Simulation summary

EAM (force field) predicts that trigonal Ti2TaMo3 [#156] has a unit cell volume of 99.86 Å³, a number of atoms in the cell of 6 and a volume per atom of 16.64 Å³.